First-principles data

Compound, Space group, Functional, Curie Weiss temperature [K]
orthorhombic Y6CoS4, Cmcm, r2SCAN, 382
monoclinic Fe3(SO4)4·2H2O, P2_1/c, r2SCAN+U, -55